DFT results

| crystal | method | remark | result |
|---|---|---|---|
| ZnF$_{2}$(110)/Rh(001) interface | r2SCAN+rVV10 with HSE06 band edges | - | n-SBH 2.18 eV |
| hexagonal Ti$_{2}$AlC(0001) contact to cubic LaAlO$_{3}$(110) | r2SCAN+rVV10 with HSE06 band edges | this method failed a lab check: a barrier's change between two metals on one substrate | n-SBH 0.50 eV; p-SBH 4.37 eV |
| Fm-3m NiSi2(110) on Ia-3 Dy2O3(110) | r2SCAN+rVV10 with HSE06 band edges | this method failed a lab check: a barrier's change between two metals on one substrate; 4f levels left out | n-SBH 1.85 eV; p-SBH 3.65 eV |
| InAlP$_{2}$(001) covered by Sb | r2SCAN with HSE06 band edges | this method failed a lab check: a barrier's change between two contacts on one III–V crystal; this method failed a lab check: a barrier's change between two nitrides or other such compounds on Si or Ge | n-SBH 1.13 eV; p-SBH 1.10 eV |